HSE06 gives CdNa2SiSeTe3 [Cm, monoclinic] a conventional cell volume of 503.0 Å³ and a number of formula units Z of 2.

PBEsol predicts that HgCd3S4 [Pm, monoclinic] has a conventional cell volume of 198.9 Å³ and a number of formula units Z of 1.

HSE06 predicts that ZnMg5S2Te4 [Cm, monoclinic] has a volume of the conventional unit cell of 693.9 Å³ and a number of atoms in the cell of 24.

PBEsol gives HgSe [P3221, trigonal] a volume of the conventional unit cell of 152.5 Å³ and a number of atoms in the cell of 6.

r²SCAN gives LiRbH2Cl4 [I422, tetragonal] a cell volume V of 361.5 Å³ and a number of atoms in the cell of 16.

r²SCAN gives Mo2ScB6 [R-3m, rhombohedral] a conventional cell volume (hexagonal axes) of 243.5 Å³, a number of atoms in the cell of 27 and a volume per atom of 9.020 Å³.

r²SCAN gives FeBiO3 [Cc, monoclinic] a cell volume V of 269.8 Å³ and a number of formula units Z of 4.

r2SCAN+rVV10 gives C22H22MnN8O6S2 [P-1, triclinic] a volume of the conventional unit cell of 632.6 Å³, a number of atoms in the cell of 61 and a volume per atom of 10.37 Å³.

r²SCAN predicts that marokite (Mn2CaO4) has a cell volume V of 303.8 Å³ and a number of formula units Z of 4.

r²SCAN predicts that AgNbLa2 [P4/nmm, tetragonal] has a unit cell volume (72 atoms) of 2047 Å³.

BLYP gives Ti2Sr2Sb2OF2 [I4/mmm, tetragonal] a unit cell volume of 377.6 Å³, a number of formula units Z of 2 and a volume per atom of 20.98 Å³.

r²SCAN predicts that Al3CoTa2 [R-3m, rhombohedral] has a cell volume V (hexagonal axes, 18 atoms) of 263.3 Å³ and a volume per atom of 14.63 Å³.

r2SCAN+D3(BJ) predicts that HfSSe [P3m1, trigonal] has a unit cell volume of 213.9 Å³, a number of atoms in the cell of 9 and a volume per atom of 23.76 Å³.

OFR2 gives Ni3Ti [Fmmm, orthorhombic] a volume of the unit cell of 181.7 Å³, a number of atoms in the cell of 16 and a volume per atom of 11.36 Å³.

PBEsol predicts that Sc2B3C [P6/mmm, hexagonal] has a unit cell volume (12 atoms) of 111.0 Å³.

PBE0 gives rhombohedral InSe a unit-cell volume (hexagonal axes) of 387.7 Å³, a number of formula units Z of 6 and a volume per atom of 32.31 Å³.

r²SCAN gives BiZn2O6P [Pnma, orthorhombic] a unit cell volume (40 atoms) of 490.8 Å³.

LAK gives Sr4Al2Ge2AsP [Pm] a cell volume V of 300.9 Å³ and a number of atoms in the cell of 10.

revTPSS predicts that Pb2Nb3Ti3 [R32, rhombohedral] (remark: doubtful) has a cell volume V (hexagonal axes, 24 atoms) of 442.6 Å³.

GFN1-xTB (tight binding) predicts that Pb2TeSe [P4/mmm, tetragonal] has a volume of the conventional unit cell of 112.9 Å³ and a number of formula units Z of 1.

SCAN gives Li3K [Fm-3m, cubic] a unit cell volume of 529.6 Å³ and a number of formula units Z of 4.

r²SCAN gives RhMoNbTa [P4mm, tetragonal] a cell volume (Z = 1) of 65.18 Å³.

r²SCAN gives ZnMn2N [Cmcm, orthorhombic] a unit cell volume (Z = 4) of 188.5 Å³.

PET-OMat-S (machine-learned potential) predicts that LuScO2 [R-3m] has a cell volume (hexagonal axes, 12 atoms) of 190.3 Å³.